r2SCAN predicts that RhInO3 perovskite has a density of 8.00 g/cm³, an energy above competing phases of 47 meV/atom and a cohesive energy of 4.60 eV/atom. r2SCAN predicts that a-W38Ti25N37 (remark: a learned potential made the glass) has a density of 11.467 g/cm³, a mean coordination of 9.530, a mean bond length of 2.591 Å and a formation energy of -0.591 eV/atom. HSE06+D3 gives K13Cu15Te14 (P1) a density of 4.89 g/cm³ and an energy above competing phases of 34 meV/atom. r2SCAN+rVV10 gives amorphous Si72P28 oxide (remark: a learned potential made the glass) a density of 2.35 g/cm³. r2SCAN predicts that orthorhombic Sr2Ge (Pnma) has a density of 4.08 g/cm³, an energy above competing phases of -59 meV/atom and a cohesive energy of 3.14 eV/atom. r2SCAN+rVV10 gives amorphous 63SnO2·23.5Ga2O3·13.6ZnO (remark: a learned potential made the glass) a density of 6.055 g/cm³, a Young's modulus of 125.186 GPa, a mean coordination of the cations of 5.244, a mean bond length of 2.002 Å and a formation energy of -1.826 eV/atom. r2SCAN gives Al4Cu2Ag (#65) a density of 5.369 g/cm³, a mean distance to the nearest neighbour of 2.540 Å, a lattice constant a of 6.109 Å, a lattice constant b of 8.381 Å, a lattice constant c of 4.143 Å and a mean distance from the Ag site to its 12 nearest neighbours of 2.737 Å. r2SCAN+U gives NiGd2O4 (#139) a density of 8.44 g/cm³. r2SCAN predicts that Au3Os5Ta24 (#21) has a density of 17.69 g/cm³, an energy above competing phases of -17 meV/atom, a cohesive energy of 7.85 eV/atom and a states at Fermi level of 0.44 per eV per atom. r2SCAN gives In2AsP (Imm2) a density of 6.356 g/cm³, a mean distance to the nearest neighbour of 2.759 Å, a lattice constant a of 5.601 Å, a lattice constant b of 5.602 Å and a lattice constant c of 22.35 Å. r2SCAN predicts that OsInBa2O6 (#225) has a density of 8.03 g/cm³, an energy above competing phases of -49 meV/atom and a cohesive energy of 5.39 eV/atom. r2SCAN predicts that InGeSi (#164) has a density of 5.06 g/cm³ and a cohesive energy of 3.63 eV/atom. r2SCAN gives V3BN4 (#186) a density of 5.72 g/cm³, an energy above competing phases of 262 meV/atom, a cohesive energy of 6.02 eV/atom and a states at Fermi level of 0.22 per eV per atom. r2SCAN predicts that Y4Sb3O (P4/nmm) has a density of 5.90 g/cm³, an energy above competing phases of 24 meV/atom, a cohesive energy of 5.21 eV/atom and a states at Fermi level of 0.21 per eV per atom. r2SCAN gives ZnAu3La2Ge4 (#115) a density of 9.79 g/cm³. r2SCAN gives In3NaAs2Te2 (#115) a density of 4.846 g/cm³, a mean distance to the nearest neighbour of 2.743 Å, a lattice constant a of 4.406 Å, a lattice constant c of 13.63 Å and a mean distance from the Na site to its 4 nearest neighbours of 3.051 Å.